Simulation summary

According to DFT (PBEsol), the (11-20) surface of RuRh2 (P-3m1) (4.0 Å film) has a work function of 4.54 eV.
According to r²SCAN+rVV10, a film of GaSb(111)B (F-43m) on BiI3(01-12) (R-3), coincidence cell 2 has a work of separation of 0.509 J/m², a shortest distance across of 2.63 Å and an interface dipole of -0.410 eV.
At the r²SCAN+rVV10 level, a Mo(100) contact to ML Sb2Te3 (remark: the sheet didn't stay whole) shows a unrelaxed work of separation of 3.96 J/m², a spacing of 1.88 Å, a work function of the contact of 3.96 eV and a change of vacuum level on adding the sheet of 0.453 eV.
At the r²SCAN+rVV10 level, triclinic C18H14ClN3O3 (P-1) shows a field gradient Vzz (Cl) of 34.6 ×10²¹ V/m², a field gradient's asymmetry (Cl) of 0.06, a quadrupole coupling size (Cl) of 68.4 MHz and a highest NQR line (Cl) of 34.2 MHz.
According to DFT (r2SCAN), full-Heusler Fe2TaAl (Fm-3m) has an electron density of states mass of 6.4 m_e, an effective density of conduction states at 300 K of 4.1e+20 per cm³, a distance to the next conduction band of 0.00 eV, a hole mass of 0.86 m_e, a hole density of states mass of 1.6 m_e and an effective density of valence states at 300 K of 5.3e+19 per cm³.
According to DFT (r2SCAN), the (410) face of calcium ferrite-type O4Sc2Sr has a surface energy of 1.38 J/m².
According to DFT (PBEsol), monoclinic CN4Na4Si (C2/m) has a volume of 14.2 Å³ per atom.
According to DFT (r2SCAN), Mg3Pd2As2 (Pbcm) has a volume of 17.6 Å³ per atom.